First-principles data

| Crystal | Space group | Theory | Remark | Result |
|---|---|---|---|---|
| Fe3V13 | Amm2, orthorhombic | r2SCAN meta-GGA | - | cell volume (Z = 2) 407.4 Å³; volume per atom 12.73 Å³ |
| Lu3GaO6 | R3, rhombohedral | PBE+D3 | - | cell volume (hexagonal axes) 383.1 Å³; number of atoms in the cell 30 |
| cubic boron arsenide | - | GFN1-xTB (tight binding) | - | cell volume 104.5 Å³; number of atoms in the cell 8 |
| SnGePb | P3m1, trigonal | rVV10 | - | cell volume (Z = 4) 422.0 Å³; volume per atom 35.17 Å³ |
| rock-salt BaTe | Fm-3m | AM05 | - | cell volume (8 atoms) 342.7 Å³ |
| MnCd2 | P4/mmm | r2SCAN meta-GGA | not the ground state | cell volume (3 atoms) 67.80 Å³ |
| Al12Ge | R-3 | r2SCAN meta-GGA | - | cell volume (hexagonal axes) 626.7 Å³; number of atoms in the cell 39 |
| Zn4ScHf | P63mc, hexagonal | HSE06 hybrid DFT | - | cell volume (Z = 2) 201.9 Å³ |
| TeO2Br2 | P4/mmm | PET-MAD-S 1.6 (machine-learned potential) | - | cell volume 120.4 Å³; number of atoms in the cell 5 |
| CaRb2F2I2 | I4/mmm, tetragonal | SevenNet-0 (machine-learned potential) | - | cell volume 442.8 Å³; number of atoms in the cell 14; volume per atom 31.63 Å³ |
| Ga2PAs | P3m1 | SevenNet-l3i5 (machine-learned potential) | - | cell volume (4 atoms) 88.61 Å³; volume per atom 22.15 Å³ |
| TiZn2 | P-62m | r2SCAN+SOC | - | cell volume 132.9 Å³; number of atoms in the cell 9 |
| SiPN3 | Cc, monoclinic | r2SCAN meta-GGA | - | cell volume 224.4 Å³; number of atoms in the cell 20; volume per atom 11.22 Å³ |
| Au4AgMgCa | I-4m2, tetragonal | DFT (PBEsol) | - | cell volume 265.3 Å³; number of atoms in the cell 14 |
| Sr2SbNO3 | Cmcm, orthorhombic | MACE-MPA-0 (machine-learned potential) | - | cell volume 427.6 Å³; number of formula units Z 4 |
| ZnCu4Mg | F-43m, cubic | rVV10 | - | cell volume 339.7 Å³; number of atoms in the cell 24 |
| GeSi8C | R3m | r2SCAN+SOC | - | cell volume (hexagonal axes, Z = 3) 552.8 Å³ |
| TiSiO4 | I41md | MACE-MPA-0 (machine-learned potential) | - | cell volume 223.5 Å³; number of atoms in the cell 24; volume per atom 9.312 Å³ |
| Ruddlesden-Popper Sr2SnO4 | I4/mmm | DFT (PBEsol) | - | cell volume 207.3 Å³; number of atoms in the cell 14 |
| AgCo | P3m1, trigonal | EAM (force field) | - | cell volume (4 atoms) 57.07 Å³ |
| K2CuI | Cmcm | SG4 | - | cell volume 627.5 Å³; number of atoms in the cell 16 |
| B4P2NSb | P3m1 | DFT (PBEsol) | - | cell volume 93.24 Å³; number of atoms in the cell 8 |
| IrRuGe | P4/nmm, tetragonal | DFT (PBE) | - | cell volume (6 atoms) 92.15 Å³ |
| vacancy-ordered double perovskite cesium hexachlorotungstate(IV) | - | r2SCAN meta-GGA | - | cell volume 1095 Å³; number of formula units Z 4 |